Computed values

crystal  space group  case  method  remark  result
FeIr4ZnGa2  P4/mmm, no. 123  -  r2SCAN meta-GGA  -  E_hull 0.0 meV per atom; atomization energy per atom 5.43 eV per atom; total density of states (TDOS) at EF 0.16 per eV per atom; unenhanced Sommerfeld coefficient γ 3.12 mJ/(mol K²); calculated density 15.68 g/cm³; formation energy per atom including spin-orbit coupling -0.369 eV per atom
Pd5Cu4In  P4/mmm  -  r2SCAN meta-GGA  -  E_hull 33 meV per atom; atomization energy per atom 4.08 eV per atom; total density of states (TDOS) at EF 0.25 per eV per atom; unenhanced Sommerfeld coefficient γ 5.8 mJ/(mol K²); calculated density 10.68 g/cm³
Sc2Co3Al  R-3m  -  PBEsol+DMFT  -  linear specific heat coefficient γ 17.856 mJ/(mol K²)
Sr16PdSn7O32  P2/m, no. 10  temperature: 300  PET-OMAD, anharmonic (SCPH), at 300 K, on a structure that the potential relaxed and DFT didn't  -  equilibrium volume at 300 K (SCPH, MLIP) 14.81 Å^3/atom; vibrational entropy at 300 K from SCPH with a machine-learning potential 1411 J/(mol K)
Fe7Co  P4/mmm, no. 123  -  r2SCAN meta-GGA  -  vib. entropy (50 K) 7.2 J/(mol K); vib. entropy (100 K) 44.0 J/(mol K); vib. entropy (200 K) 133.6 J/(mol K); vib. entropy (298 K) 201.6 J/(mol K); vib. entropy (600 K) 333.6 J/(mol K); vib. entropy (1000 K) 434.4 J/(mol K)
PtPd  P-6m2  -  PBEsol+DMFT  -  linear specific heat coefficient γ 9.188 mJ/(mol K²)
Ag2Hg2GeO5  C2, no. 5  -  PET-MAD, harmonic, at constant volume, on a structure that the potential relaxed and DFT didn't  -  lattice specific heat Cv at 298 K (harmonic phonons, ML potential) 207 J/(mol K)
LaCuCoP2  I-4m2, no. 119  -  PBEsol+DMFT  -  linear specific heat coefficient γ 7.835 mJ/(mol K²)
Ca3AgAl3Si2  P-62m, no. 189  -  r2SCAN meta-GGA  -  E_hull 0.0 meV per atom; atomization energy per atom 3.71 eV per atom; total density of states (TDOS) at EF 0.19 per eV per atom; unenhanced Sommerfeld coefficient γ 4.05 mJ/(mol K²); calculated density 3.27 g/cm³
TiPtZn  P-3m1, no. 164  -  r2SCAN meta-GGA  -  E_hull 10 meV per atom; atomization energy per atom 4.72 eV per atom; total density of states (TDOS) at EF 0.30 per eV per atom; unenhanced Sommerfeld coefficient γ 2.13 mJ/(mol K²); calculated density 11.2 g/cm³; formation energy per atom including spin-orbit coupling -0.766 eV per atom
La2ScSi2  P4/mbm  -  r2SCAN meta-GGA  -  E_hull 15 meV per atom; atomization energy per atom 4.99 eV per atom; total density of states (TDOS) at EF 0.59 per eV per atom; unenhanced Sommerfeld coefficient γ 7.00 mJ/(mol K²); calculated density 4.92 g/cm³
LaScGe3  P63/mmc  -  r2SCAN meta-GGA  -  E_hull 28 meV per atom; atomization energy per atom 4.71 eV per atom; total density of states (TDOS) at EF 0.51 per eV per atom; unenhanced Sommerfeld coefficient γ 5.95 mJ/(mol K²); calculated density 5.99 g/cm³
TiIr2In  P4/mmm, no. 123  -  PBEsol+DMFT  -  linear specific heat coefficient γ 3.672 mJ/(mol K²)
amorphous In2O3-ZnO (molar ratio 33.3:66.7)  -  -  r2SCAN+rVV10  a learned potential made the glass  vibrational contribution to the entropy at 300 K 2.78 k_B per atom; ZPVE 58.3 meV per atom
Pd6Au5In  Immm, no. 71  -  r2SCAN meta-GGA  -  E_hull 1 meV per atom; atomization energy per atom 3.92 eV per atom; total density of states (TDOS) at EF 0.28 per eV per atom; unenhanced Sommerfeld coefficient γ 8.0 mJ/(mol K²); calculated density 14.7 g/cm³; formation energy per atom including spin-orbit coupling -0.248 eV per atom
Al2CS  P-4m2  -  PET-OMAD-S (machine-learned potential)  -  third-law entropy at 298.15 K 66.52 J/(mol K)
CoNi  C2/m  -  PBEsol+DMFT  -  linear specific heat coefficient γ 40.60 mJ/(mol K²)
Sr3CaSe4  Pm-3m  -  PET-OMAD-S (machine-learned potential)  -  directionally averaged linear coefficient of thermal expansion (CTE) at 300 K 14.63 ×10⁻⁶ K⁻¹; thermodynamic Grüneisen parameter γth at 300 K 1.496; heat capacity Cp at 300 K 197.36 J/(mol K); third-law entropy at 298.15 K 320.32 J/(mol K)
Cr2AlB  P6_3/mmc, no. 194  -  PBEsol+DMFT  -  linear specific heat coefficient γ 14.280 mJ/(mol K²)
MgAu5Ga  P4/mmm  -  r2SCAN meta-GGA  -  E_hull 21 meV per atom; atomization energy per atom 3.38 eV per atom; total density of states (TDOS) at EF 0.30 per eV per atom; unenhanced Sommerfeld coefficient γ 4.90 mJ/(mol K²); calculated density 14.29 g/cm³; formation energy per atom including spin-orbit coupling -0.288 eV per atom
W3Ga  Pm-3n, no. 223  -  r2SCAN meta-GGA  -  softest optical mode frequency at q = 0 (negative if unstable) 112.4 cm-1; directionally averaged linear coefficient of thermal expansion (CTE) at 300 K 5.883 ×10⁻⁶ K⁻¹; thermodynamic Grüneisen parameter γth at 300 K 1.889; heat capacity Cp at 300 K 96.20 J/(mol K); third-law entropy at 298.15 K 131.60 J/(mol K)
CaMg  Cmmm, no. 65  -  PET-OMAD-S (machine-learned potential)  -  directionally averaged linear coefficient of thermal expansion (CTE) at 300 K 23.50 ×10⁻⁶ K⁻¹; thermodynamic Grüneisen parameter γth at 300 K 1.354; heat capacity Cp at 300 K 49.30 J/(mol K); third-law entropy at 298.15 K 73.60 J/(mol K)
Mg2AgInS4  Cm  -  DFT (PBEsol)  -  softest optical mode frequency at q = 0 (negative if unstable) 29.95 cm-1; directionally averaged linear coefficient of thermal expansion (CTE) at 300 K 1.808 ×10⁻⁶ K⁻¹; thermodynamic Grüneisen parameter γth at 300 K 0.184; heat capacity Cp at 300 K 180.56 J/(mol K); third-law entropy at 298.15 K 260.32 J/(mol K)
KNbO(P2O7)  P21/c  -  r2SCAN meta-GGA  -  CV,m at 50 K 43 J/(mol K); CV,m at 100 K 95 J/(mol K); CV,m at 200 K 161 J/(mol K); CV,m at 298 K 200 J/(mol K); CV,m at 600 K 259 J/(mol K); CV,m at 1000 K 282 J/(mol K)